DFT results

According to r2SCAN, Mg3Au7 in C2/m has an interband contribution to ε_2 at 0.5 eV of 126, an interband contribution to ε_2 at 0.75 eV of 60, an interband contribution to ε_2 at 1 eV of 31, an interband contribution to ε_2 at 1.25 eV of 17, an interband contribution to ε_2 at 1.5 eV of 12 and an interband contribution to ε_2 at 2 eV of 9.9.

At the r2SCAN level, Y2Ag2Si3 in Cmcm shows an interband contribution to ε_2 at 0.5 eV of 27, an interband contribution to ε_2 at 0.75 eV of 29, an interband contribution to ε_2 at 1 eV of 23, an interband contribution to ε_2 at 1.25 eV of 19, an interband contribution to ε_2 at 1.5 eV of 21 and an interband contribution to ε_2 at 2 eV of 22.

According to r2SCAN, Mg2Ni in Fddd has an interband contribution to ε_2 at 0.5 eV of 86, an interband contribution to ε_2 at 0.75 eV of 31, an interband contribution to ε_2 at 1 eV of 25, an interband contribution to ε_2 at 1.25 eV of 22, an interband contribution to ε_2 at 1.5 eV of 17 and an interband contribution to ε_2 at 2 eV of 17.

According to r2SCAN, ScFe2Al4 in I4/mmm has an interband contribution to ε_2 at 3 eV of 16 and an interband contribution to ε_2 at 5 eV of 13.